* Y2FeCrO6 (P21/c): r²SCAN+U S<sub>vib</sub>(50 K) 7 J/(mol K), S<sub>vib</sub>(100 K) 37 J/(mol K), S<sub>vib</sub>(200 K) 113 J/(mol K), S<sub>vib</sub>(298 K) 182 J/(mol K), S<sub>vib</sub>(600 K) 333 J/(mol K), S<sub>vib</sub>(1000 K) 455 J/(mol K)
* F<sub>8</sub>PbSr<sub>3</sub> (#139): r2SCAN meta-GGA S<sub>vib</sub>(50 K) 29 J/(mol K), S<sub>vib</sub>(100 K) 103 J/(mol K), S<sub>vib</sub>(200 K) 247 J/(mol K), S<sub>vib</sub>(298 K) 353 J/(mol K), S<sub>vib</sub>(600 K) 552 J/(mol K), S<sub>vib</sub>(1000 K) 703 J/(mol K)
* S<sub>4</sub>Sn<sub>3</sub>Sr (#6): r²SCAN+rVV10 S<sub>vib</sub>(50 K) 46.4 J/(mol K), S<sub>vib</sub>(100 K) 118.4 J/(mol K), S<sub>vib</sub>(200 K) 228.8 J/(mol K), S<sub>vib</sub>(298 K) 302.4 J/(mol K), S<sub>vib</sub>(600 K) 438.4 J/(mol K), S<sub>vib</sub>(1000 K) 539.2 J/(mol K)
* CdCN<sub>2</sub> (cadmium cyanamide) (#166): r2SCAN meta-GGA S<sub>vib</sub>(50 K) 8.0 J/(mol K), S<sub>vib</sub>(100 K) 25.6 J/(mol K), S<sub>vib</sub>(200 K) 58.8 J/(mol K), S<sub>vib</sub>(298 K) 84.4 J/(mol K), S<sub>vib</sub>(600 K) 138.0 J/(mol K), S<sub>vib</sub>(1000 K) 183.2 J/(mol K)
* MgS2O6F2 (P-3): r²SCAN+rVV10 S<sub>vib</sub>(50 K) 19 J/(mol K), S<sub>vib</sub>(100 K) 59 J/(mol K), S<sub>vib</sub>(200 K) 135 J/(mol K), S<sub>vib</sub>(298 K) 198 J/(mol K), S<sub>vib</sub>(600 K) 342 J/(mol K), S<sub>vib</sub>(1000 K) 468 J/(mol K)
* CrF<sub>8</sub>H<sub>2</sub>K<sub>2</sub> (#14): r²SCAN+U S<sub>vib</sub>(50 K) 39 J/(mol K), S<sub>vib</sub>(100 K) 112 J/(mol K), S<sub>vib</sub>(200 K) 233 J/(mol K), S<sub>vib</sub>(298 K) 324 J/(mol K), S<sub>vib</sub>(600 K) 510 J/(mol K), S<sub>vib</sub>(1000 K) 660 J/(mol K)
* Na<sub>4</sub>P<sub>3</sub> (#63): r2SCAN meta-GGA S<sub>vib</sub>(50 K) 20.3 J/(mol K), S<sub>vib</sub>(100 K) 72.8 J/(mol K), S<sub>vib</sub>(200 K) 163.1 J/(mol K), S<sub>vib</sub>(298 K) 225.4 J/(mol K), S<sub>vib</sub>(600 K) 342.3 J/(mol K), S<sub>vib</sub>(1000 K) 430.5 J/(mol K)
* pyroxene CaCoGe<sub>2</sub>O<sub>6</sub>: r²SCAN+U S<sub>vib</sub>(50 K) 9 J/(mol K), S<sub>vib</sub>(100 K) 43 J/(mol K), S<sub>vib</sub>(200 K) 121 J/(mol K), S<sub>vib</sub>(298 K) 188 J/(mol K), S<sub>vib</sub>(600 K) 335 J/(mol K), S<sub>vib</sub>(1000 K) 456 J/(mol K)
* AgAsSr (#189): r2SCAN meta-GGA S<sub>vib</sub>(50 K) 21.6 J/(mol K), S<sub>vib</sub>(100 K) 56.1 J/(mol K), S<sub>vib</sub>(200 K) 102.3 J/(mol K), S<sub>vib</sub>(298 K) 131.1 J/(mol K), S<sub>vib</sub>(600 K) 182.7 J/(mol K), S<sub>vib</sub>(1000 K) 220.8 J/(mol K)
* γ-Bi<sub>2</sub>MoO<sub>6</sub>: r2SCAN meta-GGA S<sub>vib</sub>(50 K) 26.1 J/(mol K), S<sub>vib</sub>(100 K) 71.1 J/(mol K), S<sub>vib</sub>(200 K) 153.0 J/(mol K), S<sub>vib</sub>(298 K) 217.8 J/(mol K), S<sub>vib</sub>(600 K) 355.5 J/(mol K), S<sub>vib</sub>(1000 K) 464.4 J/(mol K)
* Ag<sub>2</sub>O<sub>4</sub>SiZn (#7): r2SCAN meta-GGA S<sub>vib</sub>(50 K) 35.2 J/(mol K), S<sub>vib</sub>(100 K) 82.4 J/(mol K), S<sub>vib</sub>(200 K) 156.0 J/(mol K), S<sub>vib</sub>(298 K) 212.8 J/(mol K), S<sub>vib</sub>(600 K) 331.2 J/(mol K), S<sub>vib</sub>(1000 K) 428.0 J/(mol K)
* YNi<sub>2</sub>B<sub>2</sub>C (yttrium nickel borocarbide) (#139): r2SCAN meta-GGA S<sub>vib</sub>(50 K) 5.4 J/(mol K), S<sub>vib</sub>(100 K) 25.8 J/(mol K), S<sub>vib</sub>(200 K) 73.8 J/(mol K), S<sub>vib</sub>(298 K) 115.2 J/(mol K), S<sub>vib</sub>(600 K) 203.4 J/(mol K), S<sub>vib</sub>(1000 K) 275.4 J/(mol K)